DFT results

Compound & Space group & Method & Shear elastic modulus [GPa] & Young's modulus E [GPa] \\
\hline
WNiIr$_2$ & Cmcm & DFT-PBEsol & 134 & 355 \\
ordered K$_{1.5}$Li$_{0.5}$Ti$_2$O$_5$ & Cmcm & r²SCAN+rVV10 & 39.3 & 103 \\
K$_2$Al$_2$As$_2$O$_7$ & R-3m & r²SCAN+rVV10 & 27 & 70 \\
Ta4MoOs3 & Im-3m & DFT-PBE & 89.3 & 242 \\
La$_3$MgN & Pm-3m & DFT-r2SCAN & 35 & 88 \\
RbAlF$_4$ (rubidium tetrafluoroaluminate) & Cmcm & r²SCAN+rVV10 & 14.9 & 39.9 \\
CoNi$_3$Zn$_2$Al$_2$ & P4/mmm & DFT-r2SCAN & 69 & 184 \\
SrZnGa & P63/mmc & DFT-r2SCAN & 22 & 55 \\
Ti$_3$BeBO & Cmcm & DFT-PBE & 135.1 & 325 \\
CaBe(CO$_3$)$_2$ & P-4 & DFT-r2SCAN & 13 & 35 \\
CsMnAu$_4$Ga$_3$ & P1 & DFT-r2SCAN & 17 & 46 \\
CaNi4Ge3 & P4/mmm & DFT-r2SCAN & 41 & 110 \\
HfIrPt$_2$ & P4/mmm & DFT-r2SCAN & 134 & 345 \\
CeBC & Cmcm & DFT-r2SCAN & 89 & 221 \\
TiSiP & P4/nmm & DFT-r2SCAN & 86 & 215 \\
Pt$_2$NiAl & P4/mmm & DFT-PBE & 92.3 & 241 \\
InNi$_4$Dy & F-43m & DFT-PBE & 53.8 & 142 \\
Gd$_2$Hf$_5$B$_{10}$C$_3$ & Cmmm & DFT-r2SCAN & 177 & 417 \\
BaThAs$_2$ & P6$_3$/mmc & r²SCAN+rVV10 & 36 & 90.6 \\
K$_2$CuZnSb$_2$ & P-6m2 & r²SCAN+rVV10 & 17 & 44 \\
K$_2$SnO$_3$ (potassium metastannate) & Pnma & DFT-r2SCAN & 24 & 64 \\
Cu$_2$MgSnSe$_4$ (copper magnesium tin selenide) & I-42m & DFT-r2SCAN & 22 & 59 \\
Au$_2$HfAl & Fm-3m & DFT-r2SCAN & 23 & 66 \\
GdB2 & P6/mmm & DFT-r2SCAN & 121.6 & 287 \\